r2SCAN meta-GGA run on iridium niobium sulfide (IrNb4S8) [P6_3/mmc] finished: ⟨V_Bader⟩(Ir) = 15.6 Å³, ⟨V_Bader⟩(Nb) = 13.1 Å³, ⟨V_Bader⟩(S) = 20.4 Å³
r2SCAN meta-GGA run on rhombohedral Ni3Se2 [R32] finished: ⟨V_Bader⟩(Ni) = 11.8 Å³, ⟨V_Bader⟩(Se) = 19.4 Å³